Computed values

| Crystal | Symmetry | Case | Theory | Remark | Result |
|---|---|---|---|---|---|
| Y2WO6 | P2/c | holes | r2SCAN + spin-orbit coupling | The holes are so heavy that they may hop rather than move in bands, which the calculation assumes | Seebeck coefficient at room temperature and a carrier concentration of 1e+18 cm⁻³ 729 μV/K; Seebeck coefficient at room temperature and a carrier concentration of 1e+19 cm⁻³ 530 μV/K; Seebeck coefficient at room temperature and a carrier concentration of 1e+20 cm⁻³ 333 μV/K; Seebeck coefficient at room temperature and a carrier concentration of 1e+21 cm⁻³ 150 μV/K |
| Li2O2 | P-62m | hole carriers | HSE06 + spin-orbit coupling | - | Seebeck coefficient at room temperature and a carrier concentration of 1e+18 cm⁻³ 659 μV/K; Seebeck coefficient at room temperature and a carrier concentration of 1e+19 cm⁻³ 462 μV/K; Seebeck coefficient at room temperature and a carrier concentration of 1e+20 cm⁻³ 270 μV/K; Seebeck coefficient at room temperature and a carrier concentration of 1e+21 cm⁻³ 106 μV/K |
| LaPdAs | P63/mmc | holes | HSE06 + spin-orbit coupling | - | Seebeck coefficient at room temperature and a carrier concentration of 1e+18 cm⁻³ -9 μV/K; Seebeck coefficient at room temperature and a carrier concentration of 1e+19 cm⁻³ -8 μV/K |
| Cu2CdGeTeS3 | Cm | free carriers (electrons) | HSE06 + spin-orbit coupling | - | Seebeck coefficient at room temperature and a carrier concentration of 1e+18 cm⁻³ -260 μV/K; Seebeck coefficient at room temperature and a carrier concentration of 1e+19 cm⁻³ -99 μV/K; Seebeck coefficient at room temperature and a carrier concentration of 1e+20 cm⁻³ -45 μV/K |